[DFT (LDA)] AsCdGeP (I212121, no. 24): unit cell volume (16 atoms) = 369.7 Å³
[DFT-PBEsol] Cu2GdMg (Fm-3m, no. 225): conventional cell volume = 286.4 Å³, number of atoms in the cell = 16
[MACE-MPA-0 (machine-learned potential)] RhCo3Ni2Al6 (I4/mmm): volume of the conventional unit cell (Z = 2) = 290.7 Å³, volume per atom = 12.11 Å³
[DFT (r2SCAN)] InLa2Ni4P3 (P-4m2, no. 115): unit-cell volume = 164.4 Å³, number of formula units Z = 1
[vdW-DF2] CeRh3 (Pm-3m, no. 221): unit cell volume (4 atoms) = 74.32 Å³
[DFT (LDA)] Heusler InMgPd2: cell volume (16 atoms) = 252.7 Å³
[optB88-vdW] Ir2Zn3 (P-3m1, no. 164): volume of the conventional unit cell = 80.85 Å³, number of atoms in the cell = 5
[MACE-MPA-0 (machine-learned potential)] Ag3Au5Zn8 (Pm-3m): cell volume = 257.5 Å³, number of formula units Z = 1
[DFT (r2SCAN)] Co5Pd3 (Cmmm, no. 65): cell volume V (Z = 2) = 206.9 Å³, volume per atom = 12.93 Å³
[DFT-PBE] CuZr (Cmcm): conventional cell volume = 141.1 Å³, number of atoms in the cell = 8
[r2SCAN+rVV10] H2PSe2Tl (C2/m, no. 12): unit cell volume (Z = 4) = 511.0 Å³, volume per atom = 21.29 Å³
[hybrid DFT (HSE06)] Ir2ScTa (Pm, no. 6): cell volume V = 65.58 Å³, number of formula units Z = 1